Task: estimate the r²SCAN result for monoclinic IrLa₄Ge₂ (C2/m, no. 12).
Answer: shear elastic modulus 26.4 GPa, Young's modulus 68.9 GPa, negative ratio of transverse to axial strain 0.31, volumetric mass density 7.52 g cm⁻³, modulus of hydrostatic compression 58.1 GPa and universal anisotropy index A^U 0.36

Task: estimate the r²SCAN result for tetragonal Zn₃Rh₄Ti (P4/mmm, no. 123).
Answer: shear elastic modulus 86.1 GPa, Young's modulus 227 GPa, negative ratio of transverse to axial strain 0.31, volumetric mass density 10.1 g cm⁻³, modulus of hydrostatic compression 204 GPa and universal anisotropy index A^U 0.29

Task: estimate the r²SCAN+rVV10 result for monoclinic InYGeS₄ (P2₁, no. 4).
Answer: shear elastic modulus 17.4 GPa, Young's modulus 43.5 GPa, negative ratio of transverse to axial strain 0.25, volumetric mass density 3.93 g cm⁻³, modulus of hydrostatic compression 27.2 GPa and universal anisotropy index A^U 1.0

Task: estimate the r²SCAN result for rhombohedral ScLa₃O₆ (R-3, no. 148).
Answer: shear elastic modulus 45 GPa and Young's modulus 121 GPa